DFT results

We ran r²SCAN+U+rVV10 on CsKCo2Cl8 [P-1, No. 2] and found that its effective mass of electrons is 43.00 m_e. We ran r²SCAN on Hf2Co2Ga [Immm, No. 71] and found that its average spin moment per Co atom including induced moments is 0.78 Bohr magnetons. We ran r²SCAN+rVV10 on BiTiS2 [P3m1, No. 156] and found that its optical absorption per unit volume of a small spherical particle in water between 400 and 700 nm is 20 μm²/μm³ and its optical absorption per unit volume of a small spherical particle in water between 700 and 1350 nm is 8.1 μm²/μm³. When BaCuGe3 [I4mm, No. 107] is calculated with MACE-MPA-0 (machine-learned potential), the elastic stiffness c44 is 27.35 GPa, the Voigt-Reuss-Hill Poisson ratio ν_VRH is 0.314, the longitudinal wave velocity of the polycrystalline aggregate is 3.717 km s⁻¹, the aggregate shear-wave velocity V_S is 1.935 km s⁻¹ and the θ_D from elastic constants is 229.9 K. When the (001) surface of Zr2Rh3Si4 [Cmce] is calculated with r²SCAN, the surface energy per unit area is 2.03 J/m². When HfBe2 [P6/mmm, No. 191] is calculated with HISS, the lowest zone-center optical phonon frequency (negative if imaginary) is 378.7 cm-1. We ran r²SCAN+rVV10 shifted to the HSE06 gap on GdScCl6 [C2, No. 5] and found that its n(589 nm, E ⊥ ab) is 1.79, its n (E ∥ a, λ = 589 nm) is 1.83 and its n (E ∥ b, λ = 589 nm) is 1.83. When Y3Au [Cmcm, No. 63] is calculated with r²SCAN, the Y-site μ_spin magnitude (incl. SOC) is 0.17 Bohr magnetons and the total spin magnetic moment with spin-orbit coupling is 1.46 μB per formula unit. When LaPtSn [F-43m, No. 216] is calculated with MACE-MPA-0 (machine-learned potential), the formation energy is -0.99 eV/atom. When the (111) surface of MnSc2O4 [Fd-3m] (ending in half a plane of Sc over Mn) is calculated with r²SCAN+U, the offset of occupied surface levels above the VB edge is 0.49 eV, the offset of the empty surface band minimum below the bulk CBM is 1.74 eV and the tensile surface stress τ averaged over in-plane directions is -1.9 N/m. When Ba7Ti(BO3)6 [R-3, No. 148] (at 300 kelvin) is calculated with r²SCAN, the median heat-carrier MFP is 19 nm, the median heat-carrier speed is 2.1 km s⁻¹ and the median lifetime of heat-carrying phonons is 6.7 ps. We ran r²SCAN+rVV10 on AcCdBiO [P4/nmm, No. 129] and found that its electric field gradient V_zz at Ac is 30.5 ×10²¹ V/m², its quadrupole asymmetry parameter for actinium is 0.00, its electric field gradient V_zz at Cd is -2.52 ×10²¹ V/m², its quadrupole asymmetry parameter for cadmium is 0.00, its electric field gradient V_zz at Bi is 25.2 ×10²¹ V/m² and its quadrupole asymmetry parameter for bismuth is 0.00.